Task: estimate the r2SCAN with HSE06 band edges result for a N self-interstitial in gallium aluminum nitride Ga3AlN4 [P-43m] (remark: further charges may be stable).
Answer: unpaired electrons (charge +2) 1, unpaired electrons (charge +1) 2, unpaired electrons (charge 0) 1 and unpaired electrons (charge -1) 0.00